First-principles data

crystal & symmetry & method & result \\
\hline
rhombohedral GaSc3O6 & No. 148 & G0W0 with spin-orbit coupling & calculated band gap 7.11 eV \\
triclinic C3H5F6FeN4O3P & No. 2 & r2SCAN+rVV10 & field gradient Vzz (Fe) -0.74 ×10²¹ V/m²; field gradient's asymmetry (Fe) 0.90 \\
triclinic ScKHBP2O9 & No. 2 & r²SCAN & energy above hull 0.0 meV/atom; cohesive energy 5.70 eV/atom; density 2.79 g/cm³ \\
triclinic InCu5Si2Se8 & No. 1 & HSEsol & net magnetic moment 0.00 μB/atom \\